DFT results

## alpha-AgGaO2 in R-3m
r2SCAN+rVV10 results
unit cell volume (hexagonal axes): 142.1 Å³
number of formula units Z: 3

## Hf2V3Fe intermetallic in R-3m
MACE-MPA-0 (machine-learned potential) results
cell volume V (hexagonal axes): 281.9 Å³
number of formula units Z: 3

## MgGeSb2 in P3m1
GGA-PBEsol results
unit-cell volume: 125.3 Å³
number of atoms in the cell: 4

## Pb4SnSeTe4 in I4/mmm
r²SCAN results
unit cell volume: 670.2 Å³
number of formula units Z: 2
volume per atom: 33.51 Å³